DFT results

Task: estimate the SG4 result for Cl6 Pt1 Ra1 (R-3m).
Answer: unit cell volume (hexagonal axes) 633.7 Å³ and number of formula units Z 3

Q: What does r2SCAN+U give for O24 Pd1 Ti11 (Pmmm)?
A: The cell volume V (36 atoms) is 376.9 Å³ and the volume per atom is 10.47 Å³.

Task: estimate the r²SCAN result for Zn3V2O8 (R-3m).
Answer: unit cell volume (hexagonal axes) 430.2 Å³, number of atoms in the cell 39 and volume per atom 11.03 Å³

Task: estimate the GGA-PBEsol result for Co1 Sn8 (P-62m).
Answer: volume of the unit cell 219.5 Å³ and number of formula units Z 1

Q: What does r²SCAN give for Ba2 I2 Mg1 Te2 (I4/mmm)?
A: The unit cell volume is 564.9 Å³, the number of atoms in the cell is 14 and the volume per atom is 40.35 Å³.

Task: estimate the GGA-PBEsol result for Lu2CuO4 (Cmce).
Answer: volume of the conventional unit cell (Z = 4) 324.1 Å³

Task: estimate the r2SCAN+rVV10 result for Cl2 Pb2 Te1 (P-3m1).
Answer: volume of the unit cell (5 atoms) 154.6 Å³

Q: What does DFT-LDA give for Co1 In2 Ni1 (P4/mmm)?
A: The cell volume is 57.17 Å³ and the number of formula units Z is 1.

Q: What does WC give for simple cubic Ge (Pm-3m)?
A: The unit cell volume is 19.59 Å³ and the number of atoms in the cell is 1.

Q: What does r²SCAN give for Ba1 Hf1 N2 (P4/nmm)?
A: The volume of the unit cell is 143.3 Å³ and the number of atoms in the cell is 8.

Q: What does r²SCAN give for B1 N5 Zr3 (P4/ncc)?
A: The volume of the conventional unit cell is 364.3 Å³ and the number of atoms in the cell is 36.

Q: What does SevenNet-l3i5 (machine-learned potential) give for Mn1 Ni4 Pd2 Pt1 (P4/mmm)?
A: The volume of the conventional unit cell (Z = 1) is 103.1 Å³.

Task: estimate the GGA-PBEsol result for As6 Ge1 Hf4 Pb1 (I-42m).
Answer: cell volume 462.2 Å³, number of atoms in the cell 24 and volume per atom 19.26 Å³

Task: estimate the r²SCAN result for Ag1 La1 Pb1 (P63mc).
Answer: cell volume V 165.7 Å³ and number of atoms in the cell 6

Q: What does MACE-MPA-0 (machine-learned potential) give for Al1 Mn1 Ni1 Pt1 (F-43m)?
A: The unit cell volume is 218.1 Å³ and the number of atoms in the cell is 16.

Task: estimate the r2SCAN+rVV10 result for Hf2 N3 Ti1 (Immm).
Answer: unit-cell volume (12 atoms) 131.0 Å³

Q: What does GGA-PBEsol give for Ga1 In2 N3 (Immm)?
A: The volume of the conventional unit cell is 138.9 Å³ and the number of atoms in the cell is 12.

Q: What does EAM (force field) give for Ni4 Pt1 (C2/m)?
A: The unit-cell volume is 116.3 Å³ and the number of formula units Z is 2.

Q: What does r²SCAN give for C1 N7 Ti5 (Pmmm)?
A: The cell volume V (Z = 1) is 143.1 Å³ and the volume per atom is 11.01 Å³.

Task: estimate the GGA-PBEsol result for Au1 In1 (P63/mmc).
Answer: unit cell volume (4 atoms) 87.52 Å³

Q: What does Stillinger-Weber (force field) give for CdHg2Se3 (Cm)?
A: The cell volume (Z = 4) is 671.9 Å³.

Task: estimate the EAM (force field) result for ZrTi2Fe2Cu (I4mm).
Answer: unit cell volume 351.7 Å³, number of formula units Z 4 and volume per atom 14.66 Å³

Task: estimate the r²SCAN result for Cu2MgAl3PS5 (P-4m2).
Answer: unit cell volume 928.3 Å³, number of atoms in the cell 48 and volume per atom 19.34 Å³

Task: estimate the GGA-PBE result for Co1 Hf1 O3 (R-3).
Answer: volume of the conventional unit cell (hexagonal axes) 351.3 Å³ and number of formula units Z 6

Q: What does r²SCAN give for Mg1 Pd5 Zn6 (Immm)?
A: The cell volume is 343.9 Å³ and the number of atoms in the cell is 24.

Q: What does r2SCAN+U give for Sr2FeOsO6 (Fm-3m)?
A: The unit cell volume (40 atoms) is 489.2 Å³.

Q: What does SevenNet-l3i5 (machine-learned potential) give for La2 Mg1 O6 Ti1 (R-3)?
A: The volume of the unit cell (hexagonal axes, Z = 3) is 372.9 Å³.

Q: What does GGA-PBEsol give for Ge1 O7 Sc2 Si1 (Cm)?
A: The volume of the unit cell (Z = 2) is 261.8 Å³.

Task: estimate the rVV10 result for PdNb2S6 (C2/m).
Answer: volume of the conventional unit cell (Z = 2) 359.3 Å³ and volume per atom 19.96 Å³

Task: estimate the vdW-DF3-opt2 result for Al3 As4 In1 (I-42m).
Answer: unit cell volume 391.7 Å³ and number of formula units Z 2

Task: estimate the r²SCAN result for Au1 Ca4 Ni1 (C2/c).
Answer: cell volume V 683.0 Å³ and number of formula units Z 4

Task: estimate the MACE-MPA-0 (machine-learned potential) result for Mn3 Ru1 Si4 Y2 (C222).
Answer: cell volume (20 atoms) 323.6 Å³